Ca2NH in R3m
functional: LDA
unit cell volume (hexagonal axes): 182.9 Å³
number of atoms in the cell: 12

tetragonal In2SbP in No. 115
functional: r²SCAN
unit cell volume: 121.0 Å³
number of formula units Z: 1

trigonal CaMg2As2 in No. 164
functional: r²SCAN
unit cell volume: 116.4 Å³
number of atoms in the cell: 5

triclinic TiSnF6 in No. 1
functional: r²SCAN
unit cell volume: 230.9 Å³
number of atoms in the cell: 16
volume per atom: 14.43 Å³

trigonal Hg2Cd4S3Se3 in No. 156
functional: HSE
unit cell volume (12 atoms): 329.1 Å³

InBP2 in P-4m2
functional: r2SCAN+rVV10
unit cell volume (4 atoms): 70.77 Å³

cubic Mg3Ga in No. 221
functional: r²SCAN
unit cell volume (Z = 1): 80.28 Å³
volume per atom: 20.07 Å³

cubic Nb2ReOs in No. 225
functional: PBE0
unit cell volume (16 atoms): 255.0 Å³
volume per atom: 15.94 Å³

InSnSb in P63mc
functional: HSE
unit cell volume (Z = 2): 178.7 Å³

rhombohedral KSbV2O8 in No. 148
functional: PET-OMat-S (machine-learned potential)
unit cell volume (hexagonal axes, Z = 3): 605.5 Å³

YScIn2N4 in Cm
functional: LAK
unit cell volume (16 atoms): 211.1 Å³

BeCaO2 in I-42d
functional: TM
unit cell volume: 161.8 Å³
number of formula units Z: 4